CaPdCu4 in Cmmm, no. 65, partner: sapphire(0001) / r2SCAN / W_ad on α-Al2O3(0001) (r2SCAN): 1.57 J/m²